Calculated properties

At the r²SCAN level, TlSc3(BO3)4 [No. 155] shows an effective mass of electrons in the (001) plane of 0.70 m₀ and an electron m* (∥ c) of 1.1 m₀. According to r²SCAN, TlCoNpS3 [No. 63] has an electron effective mass along a of 2.2 m₀ and an electron m* (∥ c) of 2.7 m₀. At the r2SCAN+rVV10 level, CsRuHBr6 [No. 2] shows an electron effective mass m_e* at 13° to [01−1] of 30 m₀ and an electron effective mass m_e* at 20° to [1−1−1] of 35 m₀. According to r²SCAN, K2MgB4N4H20 [I41/a] has an effective mass of electrons in the (001) plane of 1.3 m₀ and an electron m* (∥ c) of 0.81 m₀.